Simulation summary

According to r2SCAN+rVV10 shifted to the HSE06 gap, Ga2TeS2 (Cc) has a calculated optical absorption onset relative to Eg of 0.06 eV, a direct optical absorption onset E_onset at 10 μm⁻¹ of 3.20 eV, an optical absorption coefficient for vertical transitions at a wavelength of 589 nm of 0.00 per μm and a photovoltaic efficiency limit of a 0.5 μm film from direct optical transitions of 10.3 %.
According to r2SCAN with HSE06 band edges, O on P's site in MgCdSi2P4 (I-4) (in the growth that favours it most) has a formation energy in the +1 charge state with the Fermi level at the valence band maximum of 1.29 eV, a formation energy in the 0 charge state with the Fermi level at the valence band maximum of 2.54 eV, a formation energy in the -1 charge state with the Fermi level at the valence band maximum of 4.06 eV and a formation energy in the -2 charge state with the Fermi level at the valence band maximum of 6.77 eV.
According to TM, LiHg2TlS4 (I-42m) has an E_form of -0.40 eV/atom.
At the DFT-LDA level, Pt3S5O (R3) (remark: doubtful: it includes the strain energy of another functional's geometry) shows a mixing energy relative to PtO2 and PtS2 in the P-3m1 structure of 31.32 meV per atom.
According to r2SCAN meta-GGA, Al3MoSc2 (R-3m) (remark: the magnetic order is undecided) has a net spin moment of 0.00 μB/atom.
According to r2SCAN meta-GGA, TiFe6P4 (P-6m2) has a principal component of the electric field gradient at the titanium site of -0.93 ×10²¹ V/m², a (Vxx − Vyy)/Vzz at the Ti site of 0.00, a Ti quadrupolar coupling constant CQ (absolute value) of 5.55 MHz and a highest zero-field quadrupole resonance frequency of the Ti nuclei of 1.19 MHz.
According to optB88-vdW, SnTe (R-3m) ((0001) plane strained biaxially by +1.5%) (remark: doubtful: differences from other cells or methods may come from unequal k-meshes, smearings or other settings; without LO-TO splitting) has an ω_max(Γ) of 155 cm⁻¹.
According to HSE06 hybrid DFT, Sb3As (Pmm2) has a calculated Eg (with SOC) of 0.00 eV.
According to r2SCAN meta-GGA, Ag2CoY8 (C2/m) has a near-Fermi-level density of states (DOS, window half-width ≈ 0.4 eV) of 0.871 states/eV per atom.
At the r2SCAN meta-GGA level, Sc2SbS (Pnma) shows a n(S 3p) per atom summed over filled states of 4.8 and an occupied S 3p band centre relative to EF of -4.96 eV.
At the HSEsol level, Zn2TiSi (P4/mmm) shows a V/N of 13.8 Å³/atom.
At the r2SCAN with HSE06's shift level, amorphous Si12Ge9Te60Se19 (remark: a learned potential made the glass; this method failed a lab check: Tauc gap, between like materials) shows a calculated optical gap E_opt from Tauc extrapolation of 0.790 eV.